Formula; Space group; Theory; Cell volume V [Å³]; Number of atoms in the cell
Sr2MgAu4Ge3; P-4m2, No. 115; r²SCAN; 217.2; 10